r2SCAN+rVV10 run on Y₄RhSe₂ (Cmcm) finished: formation energy from the elements = -1.4 eV per atom
r2SCAN + spin-orbit coupling run on CdIn₄Sb₄Se (R3m) (remark: The undoped crystal's own electrons and holes change the coefficient by 10 μV/K or more up to 10¹⁸ per cm³ at 300 K, up to 10¹⁹ at 600 K and up to 10²⁰ at 900 K, and the second set's often at heavier doping and lower temperature too. Those values, of which some even have their sign reversed, hang on the gap, and on giving electrons and holes the same relaxation time. r2SCAN can close a real gap. HSE06 gives these bands a gap of 0.09 eV) finished: Seebeck coefficient α at room temperature without doping = -26 μV/K, Seebeck coefficient α at 600 K without doping = -46 μV/K, Seebeck coefficient α at 900 K without doping = -60 μV/K
r²SCAN run on Na6SrBr8 (Fm-3m) finished: a-axis lattice thermal conductivity at room temperature (r2SCAN, phonon BTE) = 0.97 W/m-K, r2SCAN lattice thermal conductivity κ_L in the b direction at room temperature from the phonon Boltzmann equation = 0.97 W/m-K, c-axis lattice thermal conductivity at room temperature from the Boltzmann transport equation with r2SCAN = 0.97 W/m-K, Λ at κ_cum/κ_L = 0.5 (r2SCAN phonon BTE, 300 K) = 17.5 nm, isotropic average of the lattice thermal conductivity tensor at room temperature without isotopic disorder (phonon Boltzmann equation, r2SCAN meta-GGA) = 0.97 W/m-K, four-phonon scattering fraction for heat-carrying modes at room temperature from the Boltzmann transport equation with r2SCAN = 15.3 %
HSE06 + spin-orbit coupling run on ordered CdSn₀.₅Ge₀.₅P₂ (I4̄), CB electrons finished: highest power factor normalised by the relaxation time at room temperature = 1.6 ×10¹⁰ W/(m K² s), highest power factor normalised by the relaxation time at 600 K = 11 ×10¹⁰ W/(m K² s), highest power factor normalised by the relaxation time at 900 K = 34 ×10¹⁰ W/(m K² s)
r²SCAN run on Ti₃Fe₃Ge₂Si (P6̄2m) finished: shear elastic modulus = 90.9 GPa, Young modulus = 226 GPa, negative ratio of transverse to axial strain = 0.25, mass per unit volume = 6.52 g/cm3, K = 148 GPa, universal elastic anisotropy (A_U) = 0.80
r2SCAN+rVV10 with HSE06 band edges run on Sb₂TeSe₂ (R3m), tellurium-on-antimony antisite (TeSb), 3a site (0, 0, 0), most favorable growth conditions for the defect finished: defect formation enthalpy with the Fermi energy at midgap = 0.55 eV
r²SCAN run on ZnGa6Sn (P4/mmm) finished: DOS at the Fermi level = 0.42 per eV per atom
r2SCAN with independent particles and G0W0's gap run on B1 strontium oxide, at the r2SCAN geometry finished: high-frequency dielectric constant ε_∞ = 3.16 [measured: electronic permittivity 3.3 (from n squared)]
HSE run on Pb4Zr3TeO13 (R3m) finished: calculated energy gap = 2.6 eV
HSE12s+SOC run on Cs2K2OAt2 (I4/mmm) finished: cell volume per atom = 43 Å³/atom
r2SCAN+rVV10 run on Y₂TeS₂ (Immm) finished: a-axis lattice thermal conductivity at room temperature (r2SCAN, phonon BTE) = 5.46 W/m-K, r2SCAN lattice thermal conductivity κ_L in the b direction at room temperature from the phonon Boltzmann equation = 5.84 W/m-K, c-axis lattice thermal conductivity at room temperature from the Boltzmann transport equation with r2SCAN = 3.70 W/m-K, Λ at κ_cum/κ_L = 0.5 (r2SCAN phonon BTE, 300 K) = 24.9 nm, isotropic average of the lattice thermal conductivity tensor at room temperature without isotopic disorder (phonon Boltzmann equation, r2SCAN meta-GGA) = 5.06 W/m-K, four-phonon scattering fraction for heat-carrying modes at room temperature from the Boltzmann transport equation with r2SCAN = 23.6 %
r²SCAN run on Sc₂Cr₄Ni₃C₃ (C2/c) finished: scandium site moment = -0.06 μB
r2SCAN+rVV10 run on HfSnO3 (R-3), at 600 K finished: 50% thermal conductivity accumulation frequency = 35 1/cm, 90% thermal conductivity accumulation frequency = 97 1/cm
r2SCAN and HSE06 run on AlCr₅Se₈ (F4̄3m) (remark: signs depend on the cell's orientation) finished: piezo constant e14 = -0.07 C/m2
r2SCAN+rVV10 run on RbSmGeSe₄ (P2₁2₁2₁) finished: average Bader charge of Rb = 0.84 e, average Bader charge of Sm = 1.89 e, average Bader charge of Ge = 1.01 e, average Bader charge of Se = -0.94 e
PET-OMAD-S (machine-learned potential) run on AgZnIn₂ (R3̄m), +2.4% (0001) biaxial strain finished: cell volume per atom = 21 Å³/atom
r²SCAN run on Ta₂NbIr (Fm3̄m) finished: lowest zone-center optical phonon frequency (negative if imaginary) = 144.5 1/cm
r²SCAN run on Pt₂PdSn (P4/mmm) finished: R(450 nm) = 61 %, R(550 nm) = 63 %, R(633 nm) = 66 %, R(650 nm) = 65 %
HSE06 + spin-orbit coupling run on InGaP (In fraction 0.375)/InAlP (In fraction 0.5625) heterojunction, coherently strained to (001)-oriented GaAs finished: E_c(In₀.₅₆₂₅Al₀.₄₃₇₅P) - E_c(In₀.₃₇₅Ga₀.₆₂₅P) = 0.003 eV, E_v(In₀.₃₇₅Ga₀.₆₂₅P) - E_v(In₀.₅₆₂₅Al₀.₄₃₇₅P) = 0.249 eV, calculated energy gap of In₀.₃₇₅Ga₀.₆₂₅P = 1.951 eV, calculated energy gap of In₀.₅₆₂₅Al₀.₄₃₇₅P = 2.203 eV
r²SCAN run on Sc₂CuAuC (P4/mmm) finished: plasma frequency = 5.04 eV, Fermi velocity v_F (rms) = 5.45 ×10⁵ m/s, ρ_0λ product = 11.0 ×10⁻¹⁶ Ω m², lowest Drude plasma frequency = 4.85 eV, maximum Drude plasma frequency = 5.40 eV, figure of merit ρλ along the optimal transport axis = 9.88 ×10⁻¹⁶ Ω m²
r²SCAN run on ordered Ba₀.₅Sr₀.₅ZnOTe (P3m1) finished: formation energy from the elements = -1.8 eV per atom
r²SCAN run on Zn₂GaPN₄(110) slab (I4̄), top layer a half-occupied layer of ZnGa, then N, from the bulk band edges finished: surface EA = 3.2 eV
r2SCAN+U run on ZnCrP₂O₇ (P1̄) finished: cell volume per atom = 11 Å³/atom
r²SCAN run on Co₃NiGa₄ (P4/mmm) finished: bulk modulus B = 180 GPa
DD-RSH-CAM run on ordered Sb₂Se₁.₅S₁.₅ (Pmc2₁), selenium-on-antimony antisite (SeSb), at (0.5, 0.21, 0.62) on the 2b Wyckoff position finished: E(-/+) - E_VBM = 0.77 eV, E_CBM - E(-/+) = 0.67 eV
rMS-RPBEl run on ordered AgAlSe₁.₅S₀.₅ (C2) finished: calculated energy gap = 1.7 eV
r2SCAN+rVV10 run on cadmium bromide (R3̄m) finished: bulk modulus B = 21 GPa
r²SCAN run on K8MnGa7O16(OH)4 (P1) finished: mass per unit volume = 3.25 g/cm3, signed distance to the hull of all other phases (positive above) = 25 meV per atom, E_coh = 4.19 eV per atom
r2SCAN+rVV10 run on Cs₂LiPS₄ (Fddd) finished: energy offset between the first and second valence bands = 0.00 eV
r²SCAN run on Ti2Ge (P-62m) finished: lattice constant a = 6.928 Å, lattice constant c = 3.518 Å, mass per unit volume = 5.736 g/cm3, mean NN distance = 2.611 Å, minimum Ti–neighbor distance d_min = 2.511 Å
r²SCAN run on Sr₅Mg₃ (P4/mmm) finished: unscreened intraband plasma energy = 3.74 eV, minimum Drude plasma frequency over polarization directions = 3.64 eV, ħω of the lowest plasmon = 8.04 eV, LSPR quality factor −ε′/ε″ (λ = 633 nm) = 1.3, absorptance averaged over the solar spectrum in the opaque limit = 33 %, VLT (10 nm film) = 56 %
r2SCAN+rVV10 run on MgBe₂Te₃ (Cc) finished: RMS atomic displacement (Te, a axis, 298 K) = 0.098 Å, RMS atomic displacement (Te, b axis, 298 K) = 0.096 Å, rms displacement of Te along c at 298 K = 0.099 Å